Computed values

According to HISS, VTiSiC₃ in P3m1, No. 156 has a volume of the conventional unit cell (6 atoms) of 67.86 Å³.
According to LAK, Hf₂Ti₂P in P-3m1, No. 164 has a volume of the conventional unit cell of 99.31 Å³ and a number of atoms in the cell of 5.
According to PET-OMAD-S (machine-learned potential), antifluorite Mg₂Pb has a volume of the conventional unit cell of 318.1 Å³ and a number of formula units Z of 4.
At the SevenNet-0 (machine-learned potential) level, ZnLaSn in I4/mmm, No. 139 shows a volume of the conventional unit cell of 320.7 Å³ and a number of formula units Z of 4.
At the r²SCAN+rVV10 level, CuC2H4SI in P4/n shows a volume of the conventional unit cell (Z = 8) of 1000 Å³ and a volume per atom of 13.89 Å³.
According to HISS, orthorhombic perovskite YScO₃ has a volume of the conventional unit cell of 242.4 Å³ and a number of atoms in the cell of 20.
According to r²SCAN+rVV10, UB₂O₆ in C2/c, No. 15 has a volume of the conventional unit cell of 447.8 Å³ and a number of atoms in the cell of 36.
According to r2SCAN, CaSnN₂ in R-3m, No. 166 has a volume of the conventional unit cell (hexagonal axes) of 156.7 Å³ and a number of formula units Z of 3.